compound	symmetry	theory	result
CrS2	Pa-3	MACE-MPA-0 (machine-learned potential)	unit cell volume (Z = 4) 190.2 Å³
YScGa4N6	Cm	DFT (PBE)	unit-cell volume 314.4 Å³; number of formula units Z 2; volume per atom 13.10 Å³